Within r²SCAN, La3ONSe2 (C2/m) is found to have a calculated band gap volume deformation potential of 4.99 eV.